Calculated properties

| crystal | space group | method | result |
|---|---|---|---|
| intermetallic AgAu5Zn8 | I-4 | r2SCAN | average QTAIM atomic volume of Ag 20.4 Å3; average QTAIM atomic volume of Au 21.5 Å3; average QTAIM atomic volume of Zn 12.6 Å3 |
| intermetallic VRu3Ga2 | P4/mmm | r2SCAN | average QTAIM atomic volume of V 8.9 Å3; average QTAIM atomic volume of Ru 16.6 Å3; average QTAIM atomic volume of Ga 11.0 Å3 |
| Br4 F6 Ru1 | P21/c | r²SCAN+rVV10 | average QTAIM atomic volume of Ru 9.3 Å3; average QTAIM atomic volume of Br 28.7 Å3; average QTAIM atomic volume of F 14.7 Å3 |
| intermetallic V5Rh6Zn | Immm | r2SCAN | average QTAIM atomic volume of V 9.8 Å3; average QTAIM atomic volume of Rh 17.0 Å3; average QTAIM atomic volume of Zn 10.6 Å3 |